DFT results

We ran DFT-r2SCAN on LiTi3O6 [C2/m, #12] and found that its volume of the unit cell (40 atoms) is 414.4 Å³ and its volume per atom is 10.36 Å³. When Na2InNpCl8 [P-1, #2] is calculated with r2SCAN+rVV10, the unit cell volume is 318.4 Å³, the number of formula units Z is 1 and the volume per atom is 26.53 Å³. When Pd2PtCdTl2 [Cmmm, #65] is calculated with DFT-r2SCAN, the unit-cell volume is 255.1 Å³ and the number of formula units Z is 2. When cubic diamond (C) is calculated with PBEsol+SOC, the volume of the conventional unit cell (8 atoms) is 44.99 Å³. We ran DFT-r2SCAN on Sn18Ge5 [I-43m, #217] and found that its unit cell volume (Z = 2) is 1626 Å³. When Ti2NbRhAl4 [Pmmm, #47] is calculated with DFT-PBEsol, the unit cell volume (Z = 1) is 122.1 Å³. When Zr3Co2Zn [P4/mmm] is calculated with DFT-r2SCAN, the unit-cell volume is 103.0 Å³, the number of atoms in the cell is 6 and the volume per atom is 17.16 Å³. We ran DFT-PBE on Ba2LaNbSe6 [C2/m, #12] and found that its unit cell volume (20 atoms) is 625.2 Å³ and its volume per atom is 31.26 Å³. We ran r2SCAN+rVV10 on CsRbNaBi [P6_3mc, #186] and found that its volume of the conventional unit cell is 357.3 Å³ and its number of atoms in the cell is 8. When VIr2Rh [P4/mmm] is calculated with PET-OMAD-S (machine-learned potential), the volume of the conventional unit cell is 54.03 Å³ and the number of atoms in the cell is 4. We ran DFT-r2SCAN on Ba2MnPt4Sn3 [P-4m2, #115] and found that its unit cell volume is 237.4 Å³ and its number of formula units Z is 1. We ran DFT-r2SCAN on Ti5Rh [P4/mmm, #123] and found that its cell volume V is 98.52 Å³ and its number of formula units Z is 1. We ran DFT-r2SCAN on K4CrO4 [P-1, #2] and found that its conventional cell volume (18 atoms) is 329.8 Å³ and its volume per atom is 18.32 Å³. We ran MACE-MPA-0 (machine-learned potential) on AsNO [Cc, #9] and found that its cell volume V (12 atoms) is 193.3 Å³ and its volume per atom is 16.11 Å³. When HfNb2Si6 [C222, #21] is calculated with MS2, the cell volume is 268.9 Å³ and the number of atoms in the cell is 18. We ran DFT-r2SCAN on CaPdZnGa [R3m, #160] and found that its volume of the unit cell (hexagonal axes) is 248.9 Å³ and its number of atoms in the cell is 12.